crystal; space group; case; method; remark; result; measured
Co2In5Y; Immm, orthorhombic; -; r2SCAN; -; "yttrium 4d density of states at the Fermi energy per eV per yttrium atom 0.33; cobalt 3d density of states at the Fermi energy per eV per cobalt atom 0.87; indium 5s density of states at the Fermi energy per eV per indium atom 0.040; indium 5p density of states at the Fermi energy per eV per indium atom 0.26"; -
C2La9Sn3; P-3m1, trigonal; -; r2SCAN; -; electron population outside the atomic regions per formula unit 0.02; -
Ba2LaCu3O7 (La-123); P4mm, tetragonal; -; r2SCAN; -; cell volume per atom 13.8 Å3/atom; -
BiO8PaSi2; I-4m2, tetragonal; -; r²SCAN shifted to the HSE06 gap; -; "static index of refraction (electronic only) 2.02; ε_∞ 4.07; refractive index at 589 nm 2.08; Δn (long-wavelength limit) 0.055; Δn at 589 nm 0.051; V_d 23"; -
As2C2F12N2Te4; P21/c, monoclinic; at 4 GPa; HISS; -; calculated band gap 2.01 eV; -
BBiO4Ra; Pnma, orthorhombic; -; r2SCAN; -; "electric field gradient V_zz at Ra -10.6 ×10²¹ V/m²; electric field gradient asymmetry η at the radium nucleus 0.30; electric field gradient V_zz at Bi -94.7 ×10²¹ V/m²; electric field gradient asymmetry η at the bismuth nucleus 0.33; modulus of the bismuth nuclear quadrupole coupling e²Qq/h 967 MHz; highest NQR transition frequency for Bi 160 MHz"; -
F2Mg2O3Se; Pnma, orthorhombic; Ho_Mg, in the growth that favours it most; r²SCAN with HSE06 band edges; -; "formation energy (charge +1, Fermi level at VBM) -1.82 eV; formation energy (charge 0, Fermi level at VBM) 2.71 eV; formation energy (charge -1, Fermi level at VBM) 7.05 eV"; -
NaB(OH)4 (sodium tetrahydroxyborate); P21/c, monoclinic; -; r²SCAN+rVV10; -; "linear pressure coefficient of E_g 118 meV/GPa; calculated dE_g/d ln V -3.79 eV; calculated V(∂E_g^dir/∂V) -3.79 eV; K 32.1 GPa"; -
amorphous Hf0.9La0.05Ta0.05O2; -; -; r²SCAN+rVV10; a learned potential made the glass; "minimum thermal conductivity κ_min at 300 K from the Cahill model 0.89 W/(m·K); high-temperature k_min from the Cahill model 0.98 W/(m·K); longitudinal sound velocity 4.70 km s⁻¹; shear sound velocity 2.45 km s⁻¹"; -
Cu14AuSn; Amm2; -; r2SCAN; -; cell volume per atom 12.6 Å3/atom; -
Mg7N6Si; Ibam, orthorhombic; -; r2SCAN; -; "ν of the strongest IR band 481 cm⁻¹; intensity of the strongest IR band 1923 km/mol; ΣI_IR 13469 km/mol; highest polar longitudinal optical phonon frequency 921 cm⁻¹"; -
C4Si3Ti; Cm, monoclinic; (010) face, 4.7 Å film; HSE06; -; calculated minimum direct energy gap 0.882 eV; -
AuMgRuZr; P4mm, tetragonal; -; PET-OMat-S (machine-learned potential); -; lowest ω_opt(Γ) (< 0 if imaginary) 99.19 cm⁻¹; -
film of LaS(100) on Ca4Bi2O(001); -; -; r²SCAN+rVV10; -; "minimum interfacial distance 2.88 Å; interface dipole potential -0.736 eV"; -
SbSc2Zn; Amm2, orthorhombic; -; r2SCAN; -; D(E_F) with spin-orbit interaction 0.67 per eV per atom; -
Pd5Zn6; Immm, orthorhombic; -; r2SCAN; -; "CIELAB lightness L* 82; CIELAB red-green coordinate a* 4; b* coordinate in CIELAB colour space 9; CIELAB chroma C* 9"; -
Cs7NaSi8; Pa-3, cubic; -; r2SCAN; -; "minimum Si–Si interatomic distance 2.39 Å; nearest-neighbour bond length d(Na–Si) 2.98 Å; nearest-neighbour bond length d(Cs–Si) 3.65 Å"; -
CrSe4TiV; Cm, monoclinic; at 600 K; r2SCAN; -; "ω at 50% κ_ph accumulation 62 cm⁻¹; ω at 90% κ_ph accumulation 132 cm⁻¹"; -
AcH6Mn2; P6/mmm, hexagonal; -; r2SCAN; -; D(E_F) with spin-orbit interaction 0.32 per eV per atom; -
Hg2SeTe4Zn3; R3m, rhombohedral; -; Stillinger-Weber (force field); -; "elastic stiffness coefficient c44 16.12 GPa; VRH Poisson's ratio 0.335; polycrystalline longitudinal elastic wave velocity v_l 3.312 km s⁻¹; transverse elastic wave velocity in the polycrystal 1.649 km s⁻¹; Debye characteristic temperature from elastic data 178.6 K"; -
CdHg5Se3Te3; P3m1, trigonal; -; HSE06; -; calculated band gap 0.00 eV; -
LaO6PuSr2; P21/c, monoclinic; -; r2SCAN; -; "effective hole mass along the crystallographic c axis 4.4 m_0; hole eff. mass (b direction) 8.3 m_0"; -
AmRbS2; P63/mmc, hexagonal; -; r²SCAN+rVV10; -; "magnetisation μ_0M 0.62 T; spin polarisation P(E_F) 100 %"; -
In2TiO5 (indium titanate); Pnma, orthorhombic; -; r2SCAN; -; "G 81.5 GPa; Young's modulus (Y) 213 GPa; Poisson ratio 0.31; volumetric mass density 6.23 g/cc; K 180 GPa; universal elastic anisotropy index 0.08"; density 6.25 g/cm³ (measured density)